Simulation summary

Na₄Zn₃Ni₉O₁₆ [#10]; r2SCAN meta-GGA; unit cell volume (32 atoms) 301.1 Å³